{"compound": "Sc₃Ni₇Ga₂", "space_group": "R3̄m, No. 166", "method": "DFT-r2SCAN", "distance to the convex hull [meV/atom]": 34, "cohesive energy (E_coh) [eV per atom]": 4.70, "electronic DOS g(EF) [per eV per atom]": 0.69, "bare Sommerfeld coefficient [mJ/(mol K²)]": 19.4, "crystal density [g/cc]": 6.99}